When TiPd2Au2 [P2_1/m] is calculated with DFT-r2SCAN, the theoretical band gap with spin-orbit coupling is 0.00 eV.
We ran r²SCAN+U on CuTi2O5 [C2/c] and found that its net magnetic moment is 0.00 μB/atom.
We ran DFT-r2SCAN on the (V_O–Cl_O) defect complex in monoclinic zirconium(IV) oxide (remark: Cl_O–v_O(+5) may not be converged) and found that its transition level above valence band (+5/+3) is -0.53 eV.
When cobaltous carbonate (CoCO3) [Pnma] is calculated with r²SCAN+U, the vibrational free energy (50 K) is 105 meV/atom, the vibrational free energy (100 K) is 104 meV/atom, the vibrational free energy (200 K) is 97 meV/atom, the vibrational free energy (298 K) is 84 meV/atom, the vibrational free energy (600 K) is 14 meV/atom and the vibrational free energy (1000 K) is -128 meV/atom.
When Cu2MgSiSe3S [Cm] is calculated with DFT-r2SCAN, the quadrupole coupling size (Mg) is 5.63 MHz, the highest NQR line (Mg) is 1.67 MHz, the field gradient Vzz (Si) is -0.122 ×10²¹ V/m², the field gradient's asymmetry (Si) is 0.78, the field gradient Vzz (S) is 10.4 ×10²¹ V/m² and the field gradient's asymmetry (S) is 0.17.
We ran DFT-PBEsol on neutral V_W (site 1 of 2) in TaNbW2Co12 [P3m1] (48-atom cell, chemical potentials of the pure elements) and found that its formation energy is 4.48 eV.
We ran DFT-r2SCAN on HfZrIr2 [Cmcm] and found that its mean Bader basin volume (Hf) is 13.4 Å³, its mean Bader basin volume (Zr) is 11.8 Å³ and its mean Bader basin volume (Ir) is 23.5 Å³.
When Sr9In3O2 [P-3m1] is calculated with DFT-r2SCAN, the electrons outside the atoms per formula unit is 0.51.
We ran DFT-r2SCAN on Ti3SnO7 [P2_1/m] and found that its bulk modulus is 155 GPa.
When a (010)-oriented Ga3AsS3 surface [Cm] is calculated with r²SCAN+rVV10, the surface ionization energy is 5.91 eV.
We ran DFT-r2SCAN on Ba3CaF8 [I4/mmm] (at a temperature of 300 K) and found that its frequency below which heat is carried in 100 nm grains (50%) is 55 cm-1 and its frequency below which heat is carried in 100 nm grains (90%) is 133 cm-1.
When barium metasilicate (BaSiO3) [P2_12_12_1] (-3.6% biaxial strain parallel to (100)) is calculated with CHGNet 0.3.0 (machine-learned potential), the energy relative to the unstrained cell is 13.75 meV/atom and the mean in-plane stress, positive in tension is -3.748 GPa.
When CsHIF7 [P-1] is calculated with DFT-r2SCAN, the highest phonon frequency is 2661 cm-1, the highest longitudinal phonon frequency at gamma is 2660 cm-1, the mean phonon frequency is 365 cm-1, the Debye temperature of the mean phonon frequency is 699 K, the widest phonon gap is 1480 cm-1 and the zero point energy is 67.8 meV/atom.
When monoclinic CBr4 [C2/c] (at 8 GPa) is calculated with HSE06+D3(BJ), the theoretical smallest direct gap is 3.487 eV and the hole mass (harmonic mean over directions) is 0.833 m_e.
We ran DFT-r2SCAN on CaMgNi3B [P6/mmm] and found that its permittivity at 633 nm (ε1) is -4.0 and its permittivity at 633 nm (ε2) is 18.
We ran DFT-PBEsol on Ir substituting for Ag in Ag2CO3 [P21/m] (1 in 12) and found that its substitution energy is 2.50 eV.
We ran r²SCAN+D3(BJ) on Sn2HfSe5S [Cm] and found that its mean distance from the Hf site to its 6 nearest neighbours is 2.643 Å.
We ran DFT-PBEsol on Ag2ZnGeTe4 [I-4] and found that its lowest optical phonon at the zone centre (negative if imaginary) is 28.56 cm⁻¹.
When Mn3Ga [P4mm] is calculated with DFT-r2SCAN, the nearest neighbours (Mn–Mn) is 2.67 Å and the nearest neighbours (Mn–Ga) is 2.68 Å.
When Ba2IrO6 [P6_3mc] is calculated with DFT-r2SCAN, the net magnetic moment is 0.11 μB/atom.
We ran LC-ωPBE on Ti2NiPtGe2 [P-4m2] (remark: doubtful: it includes the strain energy of another functional's geometry) and found that its energy of mixing from TiPtGe and TiNiGe in the F-43m structure is 31.87 meV/atom.
We ran r²SCAN+SOC on ditantalum silicide (Ta2Si) [I4/mcm] and found that its volume is 16.0 Å³/atom.
When Mg2TaN3 [C2/c] (at a temperature of 600 K) is calculated with DFT-r2SCAN, the lattice thermal conductivity is 9.5 W/(m K), the isotopically pure lattice thermal conductivity is 9.5 W/(m K), the lattice thermal conductivity in 100 nm grains is 5.5 W/(m K), the lattice thermal diffusivity is 3.1 mm²/s, the isochoric heat capacity is 3.08 MJ/(m³ K) and the heat capacity weighted anharmonic linewidth percent of frequency is 2.8.
When SrAgSCl [R-3m] is calculated with r²SCAN+rVV10, the energy above hull is 43 meV/atom, the cohesive energy is 4.09 eV/atom and the density is 4.40 g/cm³.